Computed values

Li2CuSb (F-43m), uniaxial [111] strain of -2%; GGA-PBEsol; mean atomic volume 15 Å3/atom